DFT results

Compound, Symmetry, Case, Theory, Result
GaCa₃N₃, No. 160, -, DFT-r2SCAN, m_h (∥ ab) 7.3 m_e; hole effective mass along c 2.7 m_e
PuMnAg₂O₆, No. 148, -, DFT-HSE06, calculated E_g 1.11 eV
lithium potassium sulphate, No. 33, -, DFT-r2SCAN, conduction-band density-of-states effective mass 0.61 m_e; effective density of states in the conduction band at 300 K 1.2e+19 per cm³; energy difference between the first and second conduction bands 1.37 eV; hole eff. mass 11 m_e; density of states effective mass of holes 9.4 m_e; effective density of states in the valence band at 300 K 7.2e+20 per cm³
InCuCdMgSe₄, No. 8, -, r²SCAN+rVV10, alloy formation enthalpy from the Cm parent compounds Mg₂CuInSe₄ and Cd₂CuInSe₄ 0.264 meV/atom
MgCuF₆, No. 148, -, DFT-HSE06, clamped-ion dielectric permittivity ε(∞) 3.44; index of refraction 1.85; n_max − n_min 0.074; sub-gap reflectivity R 0.090; optical polarizability 9.66 Å³ per formula unit
C₁₆H₁₄CdN₂O₆, No. 15, -, r²SCAN+rVV10, energy spacing of the two uppermost valence bands 0.28 eV
Pa₆CoBr₁₅, No. 229, -, r²SCAN+U+rVV10, formation energy relative to the convex hull 112 meV/atom; density 6.07 g/cm³; formation energy per atom including spin-orbit coupling -1.373 eV/atom
Al₃RhHg₂, No. 166, at 10 GPa, DFT-r2SCAN, c33 329.9 GPa; c44 54.20 GPa; Poisson's ratio (Voigt–Reuss–Hill average) 0.351; v_L (polycrystal) 4.607 km/s; transverse acoustic velocity v_T in polycrystalline form 2.210 km/s; Debye temperature from elastic constants 293.0 K